Simulation summary

According to DFT-r2SCAN, YPd5Sn in #123 has a calculated bandgap energy of 0.00 eV. According to r²SCAN+rVV10, a film of tin (100) on rock salt-type potassium chloride (001) (remark: this method failed a lab check: a work of adhesion's change between two substrates) has a work of separation of 0.24 J/m^2 and an adhesion energy Wad (capped at twice the metal's surface energy) of 0.24 J/m^2. At the WC level, the (001) CdAs2 surface in #92 (5.1 Å film) (remark: doubtful: it includes the strain energy of another functional's geometry) shows a γ_surf of 0.33 J/m^2. At the HSE06 + spin-orbit coupling level, Zr3Pd4Bi2Sb2 in #121 shows an undoped a-axis Seebeck coefficient at 300 K of -224 μV/K, an undoped a-axis Seebeck coefficient at 600 K of -42 μV/K, an undoped a-axis Seebeck coefficient at 900 K of -6 μV/K, a Seebeck coefficient Sc of the undoped material at 300 K of -912 μV/K, a Seebeck coefficient Sc of the undoped material at 600 K of -540 μV/K and a Seebeck coefficient Sc of the undoped material at 900 K of -383 μV/K.